DFT results

Q: What does DFT (r2SCAN) give for NaLa2Lu3 (P-3m1)?
A: The conventional cell volume is 198.3 Å³ and the number of formula units Z is 1.

Task: estimate the DFT (r2SCAN) result for YPaO₄ (I4₁/amd).
Answer: conventional cell volume 308.6 Å³, number of atoms in the cell 24 and volume per atom 12.86 Å³

Q: What does DFT-PBEsol give for CuNbO₃ (C2/m)?
A: The conventional cell volume (40 atoms) is 551.5 Å³.

Task: estimate the DFT (r2SCAN) result for InB₃P₂As₂ (Amm2).
Answer: conventional cell volume (16 atoms) 259.0 Å³

Q: What does optB86b-vdW give for ordered AlP₀.₄As₀.₆ (I4̄m2)?
A: The conventional cell volume (20 atoms) is 443.6 Å³ and the volume per atom is 22.18 Å³.

Task: estimate the HISS result for InAl₂NAs₂ (Cm).
Answer: conventional cell volume 228.2 Å³, number of formula units Z 2 and volume per atom 19.02 Å³

Task: estimate the DFT (r2SCAN) result for scandium tellurate (Sc₂TeO₆) (P321).
Answer: conventional cell volume (Z = 3) 319.7 Å³ and volume per atom 11.84 Å³

Q: What does DFT (r2SCAN) give for La₂PO₂ (Cmce)?
A: The conventional cell volume is 887.6 Å³ and the number of atoms in the cell is 40.

Task: estimate the SevenNet-0 (machine-learned potential) result for Mg₂ZrO₄ (C2/m).
Answer: conventional cell volume (14 atoms) 187.4 Å³ and volume per atom 13.38 Å³

Task: estimate the DFT (r2SCAN) result for Ga₃Ir₄As₃S₆ (R3).
Answer: conventional cell volume (hexagonal axes, Z = 6) 1746 Å³

Task: estimate the DFT-PBEsol result for Hf₅Al₄ (P6₃/mcm).
Answer: conventional cell volume (18 atoms) 337.5 Å³

Q: What does DFT-PBEsol give for wurtzite MgO (P63mc)?
A: The conventional cell volume (Z = 2) is 47.57 Å³.